At the r2SCANh level, stannite-type Cu2CdSiTe4 shows a unit cell volume of 446.4 Å³ and a number of formula units Z of 2.
At the r2SCAN+D3(BJ) level, Zr3S4Te2 (space group P-3m1) (remark: doubtful) shows a unit cell volume (9 atoms) of 228.0 Å³.
At the SCAN level, Ba2Ca2As2O (space group No. 139) shows a unit cell volume (Z = 2) of 377.1 Å³.
According to PBE, BAlSb2 (space group P-4m2) has a unit cell volume of 95.50 Å³ and a number of formula units Z of 1.
According to r2SCAN+D4, demicheleite-(Cl) (BiSCl) (space group Pnma) has a unit cell volume (Z = 4) of 313.0 Å³ and a volume per atom of 26.08 Å³.
According to PBEsol, platinum silicide (space group No. 198) has a unit cell volume (8 atoms) of 117.6 Å³ and a volume per atom of 14.71 Å³.
At the PBEsol level, HfTi3N4 (space group No. 166) shows a unit cell volume (hexagonal axes) of 236.2 Å³ and a number of atoms in the cell of 24.
According to r2SCAN, Ag2In5 (space group No. 12) has a unit cell volume (Z = 2) of 320.0 Å³.
At the r2SCAN+D3(BJ) level, La2SbBr2 (space group No. 164) shows a unit cell volume of 173.7 Å³ and a number of formula units Z of 1.
According to r2SCAN, bismuth tetratitanate (space group No. 15) has a unit cell volume (68 atoms) of 836.4 Å³.
According to SevenNet-l3i5 (machine-learned potential), Au5Ag4In2 (space group No. 55) has a unit cell volume of 423.4 Å³ and a number of formula units Z of 2.
According to SevenNet-0 (machine-learned potential), Ac2HfN2O2 (space group No. 139) has a unit cell volume of 235.0 Å³, a number of formula units Z of 2 and a volume per atom of 16.79 Å³.